Computed values

Formula; Space group; System; Method; Remark; Result; measured
Fe9Mo2Zr; R-3m, #166; -; r²SCAN + SOC; -; "magnetic anisotropy constant -1.00 MJ/m³; magnetic anisotropy energy -0.11 meV per magnetic atom; spin magnetisation 1.52 T"; -
MoTi3; P4/nmm, #129; -; DFT-PBEsol; doubtful; density of states within about 0.2 eV of the Fermi level 1.807 states/eV per atom; -
La3BaTe4; Cmmm, #65; -; r²SCAN+rVV10; -; "elastic constant (C44) 13.3 GPa; elastic constant (C55) 61.9 GPa; elastic constant (C66) 13.6 GPa"; -
olivine-type ZnLu2S4; -; -; DFT-r2SCAN; -; "field gradient Vzz (Zn) -1.43 ×10²¹ V/m²; field gradient's asymmetry (Zn) 0.81; quadrupole coupling size (Zn) 4.23 MHz; highest NQR line (Zn) 1.16 MHz"; -
glassy Sc0.46Al0.33La0.21Ox; -; -; r²SCAN+rVV10; "a learned potential made the glass; this method failed its lab check; its conductivities tend to be low"; Allen-Feldman thermal conductivity (600 K) 1.20 W/(m K); -
LTO lanthanum copper oxide; -; -; DFT-r2SCAN; -; "largest spin moment within a sphere 0.50 μB; mean spin splitting in the top 1 eV of filled states 0.009 eV; mean spin splitting in the bottom 1 eV of empty states 0.004 eV; best other order less best altermagnet 0.0 meV per magnetic atom"; ordered moment 0.5 μB (for Cu, approximate)
AlGaMgTe3Se; P1, #1; -; r²SCAN+rVV10 and r²SCAN; -; "strongest infrared line 268 cm-1; strongest infrared line's intensity 310 km/mol; total infrared intensity 1828 km/mol; highest polar longitudinal frequency 357 cm-1"; -
Nb3W2Mo2; R-3m; -; DFT-r2SCAN; -; states at the Fermi level 0.47 per eV per atom; -
MgRuGa5; P4/mmm; -; DFT-r2SCAN; -; "wavelength (dip in reflectance) 430 nm; reflectance (dip in reflectance) 48 %"; -
GaNi4P; Pmc21, #26; (0 1 1) facet, spin polarization neglected; DFT-r2SCAN; -; surface energy 1.67 J/m2; -
Al5Ir4Co; P4/mmm, #123; -; DFT-r2SCAN; metallic, and in good metals electrons carry most of the heat; "bulk over shear modulus 1.76; longitudinal sound speed 5.79 km/s; transverse sound speed 3.29 km/s; mean sound speed 3.66 km/s; Debye temperature 463 K; minimum lattice thermal conductivity 1.2 W/(m K)"; -
Pnnm InS(101) on P-3m1 PtS2(0001); -; -; r²SCAN+rVV10; -; "work of separation 0.45 J/m²; shortest distance across 2.94 Å; interface dipole -0.05 eV"; -
Sc2VC3; Pbam; -; DFT-r2SCAN; -; "permittivity at 633 nm (ε1) 4.0; permittivity at 633 nm (ε2) 12"; -
LaCeCu2Ge2; P-3m1; -; DFT-r2SCAN; -; "mean Bader basin volume (La) 22.5 Å³; mean Bader basin volume (Ce) 21.4 Å³; mean Bader basin volume (Cu) 17.5 Å³; mean Bader basin volume (Ge) 25.3 Å³"; -
Ca(111) on OsB2(110) (ruthenium diboride structure); -; -; r²SCAN+rVV10; this method failed its lab check; "work of separation 2.94 J/m²; work of adhesion (at most twice the metal's surface energy) 1.12 J/m²; contact angle 0 degrees"; -
Al3B2As5; Imm2, #44; -; TM; -; energy of formation -0.10 eV/atom; -
Al4AuLaGe2; R-3m, #166; -; DFT-r2SCAN; -; states at the Fermi level 0.20 per eV per atom; -
Cu9Mg2Yb; P63/mmc, #194; -; DFT-r2SCAN; metallic, and in good metals electrons carry most of the heat; "bulk over shear modulus 2.22; longitudinal sound speed 4.74 km/s; transverse sound speed 2.51 km/s; mean sound speed 2.81 km/s; Debye temperature 345 K; minimum lattice thermal conductivity 0.93 W/(m K)"; -
Al(100) [Fm-3m] on top of GeO2(100) [P42/mnm]; -; -; r²SCAN+rVV10; this method failed a lab check: work of separation; work of separation 3.13 J/m²; -
NiPt2Fe; P4/mmm, #123; -0.75% biaxial strain parallel to (001); DFT-PBEsol; -; volume 13.1 Å³/atom; -
C2H18CdN2O12S2; P-1; -; HSE06+D3(BJ); -; theoretical band gap 6.45 eV; -
Sr2TeH2; I4/mmm, #139; -; DFT-HSE06; -; theoretical smallest direct gap 2.663 eV; -
film of Cu(001) on wurtzite-structured AlN(11−20); -; -; r²SCAN+rVV10 with HSE06 band edges; -; electron barrier 2.89 eV; -
TiTlF5; Pnma, #62; -; DFT-HSE06; -; theoretical band gap 4.84 eV; -
HfGeTe4; Cmc21, #36; -; r²SCAN+rVV10; -; "elastic constant (C11) 92.5 GPa; elastic constant (C12) 14.8 GPa; elastic constant (C13) 14.7 GPa; elastic constant (C22) 31.4 GPa; elastic constant (C23) 14.6 GPa; elastic constant (C33) 77.6 GPa"; -
Cs3NaNp2Se6; C2/m; -; r²SCAN+rVV10; -; "electron density of states mass 15 m_e; effective density of conduction states at 300 K 1.5e+21 per cm³; distance to the next conduction band of its spin 0.07 eV; hole mass 16 m_e; hole density of states mass 7.9 m_e; effective density of valence states at 300 K 5.6e+20 per cm³"; -
BaPdSn; P21/c; -; DFT-HSE06; -; theoretical band gap with spin-orbit coupling 0.00 eV; -
PdCuBiSe3; P212121, #19; point defect v_Se, Wyckoff site 4a, (x, y, z) = (0.23, 0.13, 0.91), atomic chemical potentials minimizing the defect formation energy; r²SCAN with HSE06 band edges; further charges may be stable; "formation energy with Fermi level at valence band top (charge +2) 1.58 eV; formation energy with Fermi level at valence band top (charge +1) 1.27 eV; formation energy with Fermi level at valence band top (charge 0) 1.57 eV"; -
V2CrCl6; P-1, #2; -; DFT-HSE06; -; theoretical band gap 3.17 eV; -
W3S8O; Cmmm; at 4 GPa; MACE-MPA-0 (machine-learned potential); -; lowest optical phonon at the zone centre (negative if imaginary) -468.5 cm⁻¹; -
vaterite calcium carbonate (Ama2 model); -; -; DFT-HSE06; -; "theoretical least direct gap 7.04 eV; theoretical band gap with spin-orbit coupling 6.62 eV"; -
SnPb3Se2S2; C2/m, #12; -; DFT (LDA); -; "highest zone-centre vibration of the computed cell 205.4 cm⁻¹; energy of mixing from Pb3SnS4 and Pb3SnSe4 in the C2/m structure 6.549 meV/atom; shear modulus (Hill average) 35.37 GPa; Young's modulus (Hill average) 89.08 GPa; Poisson's ratio (Hill average) 0.259; longitudinal speed of sound in a polycrystal 3.717 km/s"; -